Simulation summary

With DFT (LDA), we obtain for B2Al2PAs3 (space group Cm) a volume of the unit cell (Z = 2) of 273.3 Å³.

Calculations on Sr<sub>3</sub>In<sub>2</sub>SnGe (space group Imm2) with DFT-PBEsol yield a conventional cell volume of 439.3 Å³, a number of atoms in the cell of 14 and a volume per atom of 31.38 Å³.

With DFT-PBEsol, we obtain for TiSnSe (space group P3m1) a unit-cell volume of 60.98 Å³, a number of formula units Z of 1 and a volume per atom of 20.33 Å³.

Calculations on Cs<sub>2</sub>PbSe<sub>2</sub>S (space group C2/m) with r2SCAN+rVV10 yield a conventional cell volume of 937.0 Å³ and a number of formula units Z of 4.

With r2SCAN+rVV10, we obtain for Cs<sub>3</sub>TlNp<sub>3</sub>Se<sub>8</sub> (space group R-3m) a unit cell volume (hexagonal axes) of 1570 Å³ and a number of formula units Z of 3.

Calculations on SnGeO4 (space group Cmmm) with DFT-PBE yield a cell volume of 135.8 Å³ and a number of atoms in the cell of 12.

With PBE+U, we obtain for Cs<sub>3</sub>Ni<sub>2</sub>F<sub>7</sub> (space group I4/mmm) a conventional cell volume of 421.7 Å³ and a number of atoms in the cell of 24.

Calculations on Sc<sub>3</sub>Ti<sub>2</sub>Ga<sub>4</sub> (space group P6<sub>3</sub>/mcm) with DFT-PBE yield a volume of the conventional unit cell of 330.1 Å³ and a number of formula units Z of 2.

With PET-OMAD-S (machine-learned potential), we obtain for SnPbSSe (space group R3m) a unit-cell volume (hexagonal axes) of 311.9 Å³ and a number of atoms in the cell of 12.

Calculations on clausthalite (PbSe) with HISS yield a cell volume of 232.8 Å³ and a number of formula units Z of 4.

With SCAN, we obtain for ZnAl<sub>2</sub>O<sub>4</sub> spinel a volume of the conventional unit cell of 524.2 Å³, a number of atoms in the cell of 56 and a volume per atom of 9.360 Å³.

With hybrid DFT (HSE06), we obtain for Ti<sub>2</sub>NbV<sub>2</sub>Fe (space group C2/m) a unit-cell volume (12 atoms) of 177.9 Å³.

With DFT (r2SCAN), we obtain for NdCoGe (space group P4/nmm) a unit cell volume (6 atoms) of 120.8 Å³.

With DFT (r2SCAN), we obtain for MgInSiN<sub>3</sub> (space group C222<sub>1</sub>) a cell volume V of 289.7 Å³ and a number of atoms in the cell of 24.

Calculations on MgAl2Te4 (space group Ama2) with MACE-MPA-0 (machine-learned potential) yield a cell volume (Z = 4) of 945.8 Å³.

Calculations on SrS<sub>3</sub> (space group Pmmn) with DFT (r2SCAN) yield a unit cell volume of 204.5 Å³ and a number of atoms in the cell of 8.

With AM05, we obtain for TiAl<sub>3</sub> (space group P4/mmm) a unit cell volume of 64.23 Å³, a number of formula units Z of 1 and a volume per atom of 16.06 Å³.

With DFT-PBEsol, we obtain for zinc blende InSb a conventional cell volume of 277.1 Å³ and a number of atoms in the cell of 8.

Calculations on Mo3S4 (space group R-3) with DFT (r2SCAN) yield a unit cell volume (hexagonal axes) of 810.6 Å³ and a number of atoms in the cell of 42.

With DFT (r2SCAN), we obtain for rock salt SrSe (space group Fm-3m) a cell volume of 247.4 Å³, a number of atoms in the cell of 8 and a volume per atom of 30.92 Å³.

Calculations on (ClF<sub>2</sub>)(AsF<sub>6</sub>) (space group C2/c) with r2SCAN+rVV10 yield a cell volume (Z = 4) of 552.4 Å³ and a volume per atom of 13.81 Å³.

With DFT-PBE, we obtain for La<sub>3</sub>YAl<sub>4</sub>O<sub>12</sub> (space group Im-3m) a cell volume (40 atoms) of 434.9 Å³.

Calculations on CsNbOBrCl<sub>3</sub> (space group P1) with DFT (r2SCAN) yield a volume of the conventional unit cell of 204.5 Å³ and a number of formula units Z of 1.

Calculations on In2SnGeO7 (space group Cm) with DFT-PBEsol yield a cell volume of 304.0 Å³ and a number of atoms in the cell of 22.